DFT results

* NaBr(100)/RbH(100) heterointerface, fit 2: r2SCAN+rVV10 with HSE06 band edges valence offset (film less substrate) -1.95 eV, conduction offset (film less substrate) -0.512 eV
* R-3m RbSmO2(10-14) on I-42d CuGaS2(110): r2SCAN+rVV10 with HSE06 band edges (remark: 4f levels left out) valence offset (film less substrate) -0.673 eV, conduction offset (film less substrate) 2.03 eV
* P-4m2 AlInAs2(100) [zincblende (110)] on P42/mnm GeO2(110): r2SCAN+rVV10 with HSE06 band edges valence offset (film less substrate) 2.42 eV, conduction offset (film less substrate) 0.07 eV
* WSe<sub>2</sub>(0001)/Sm<sub>2</sub>O<sub>2</sub>Te(101) heterointerface: r2SCAN+rVV10 with HSE06 band edges (remark: 4f levels left out) valence offset (film less substrate) -0.95 eV, conduction offset (film less substrate) -1.56 eV
* P-3m1 Ge2Sb2Te5(0001) on Fd-3m Si(110), fit 2: r2SCAN+rVV10 with HSE06 band edges valence offset (film less substrate) 0.829 eV, conduction offset (film less substrate) 0.0456 eV
* orthorhombic BaTiO<sub>3</sub>(010)/Ge(110) heterointerface, fit 2: r2SCAN+rVV10 with HSE06 band edges valence offset (film less substrate) -3.58 eV, conduction offset (film less substrate) -0.737 eV; vs experiment: the interface of Ge with BaTiO3: conduction band offset 0.1 eV (in size, approximate; epitaxial a-axis film on Ge with half-monolayer Sr template)
* F-43m ZnS(110) on F-43m BN(110): r2SCAN+rVV10 with HSE06 band edges valence offset (film less substrate) 0.862 eV, conduction offset (film less substrate) -1.53 eV
* TeO<sub>3</sub>(01-12)/GaP(110) heterointerface: r2SCAN+rVV10 with HSE06 band edges valence offset (film less substrate) -2.26 eV, conduction offset (film less substrate) -1.32 eV
* Li<sub>2</sub>CN<sub>2</sub>(101)/BaGeO<sub>3</sub>(001) heterointerface: r2SCAN+rVV10 with HSE06 band edges valence offset (film less substrate) 2.29 eV, conduction offset (film less substrate) 1.70 eV
* Fd-3m La2Hf2O7(110) on I-42d ZnGeP2(110): r2SCAN+rVV10 with HSE06 band edges valence offset (film less substrate) -2.77 eV, conduction offset (film less substrate) 1.27 eV
* PbCl<sub>2</sub>(100)/BeTe(100) heterointerface: r2SCAN+rVV10 with HSE06 band edges valence offset (film less substrate) -2.20 eV, conduction offset (film less substrate) -0.322 eV
* ferroelectric orthorhombic ZrO<sub>2</sub>(100)/triclinic HfZrO<sub>4</sub>(001) [baddeleyite (001)] heterointerface: r2SCAN+rVV10 with HSE06 band edges valence offset (film less substrate) -0.150 eV, conduction offset (film less substrate) -0.0177 eV
* MgMoN<sub>2</sub>(10-10)/Ag<sub>2</sub>SO<sub>4</sub>(001) heterointerface, fit 2: r2SCAN+rVV10 with HSE06 band edges valence offset (film less substrate) 2.58 eV, conduction offset (film less substrate) 0.699 eV
* KErS<sub>2</sub>(0001)/hexagonal MoTe<sub>2</sub>(0001) heterointerface: r2SCAN+rVV10 with HSE06 band edges (remark: 4f levels left out) valence offset (film less substrate) 0.706 eV, conduction offset (film less substrate) 2.70 eV
* P4/nmm LaOF(001) on I4/mmm Na4OI2(001): r2SCAN+rVV10 with HSE06 band edges valence offset (film less substrate) -1.66 eV, conduction offset (film less substrate) 1.01 eV
* InSbS<sub>3</sub>(001)/Sr<sub>3</sub>Ti<sub>2</sub>O<sub>7</sub>(001) heterointerface: r2SCAN+rVV10 with HSE06 band edges valence offset (film less substrate) 1.05 eV, conduction offset (film less substrate) -0.253 eV